Calculated properties

BaAl2S4 [I422]
functional: RPA@r2SCAN
formation energy: -1.9 eV per atom

CaFeIn [Cmmm, no. 65]
functional: r2SCAN
formation energy: -0.3 eV per atom

B19 IrW
functional: r2SCAN
formation energy: -0.3 eV per atom

BiInO8Sb2 [I-4, no. 82]
functional: HSE06
formation energy: -1.3 eV per atom

RbSiTe3 [P-1, no. 2]
functional: r2SCAN+rVV10
formation energy: -0.5 eV per atom

CoTcTh [Imma, no. 74]
functional: r2SCAN
formation energy: -0.1 eV per atom

ZrVO2Cl2 [Pmm2]
functional: r2SCAN+U+rVV10
formation energy: -2.5 eV per atom

Ti2VSi2 [P4/mbm]
functional: HSE06
formation energy: -0.8 eV per atom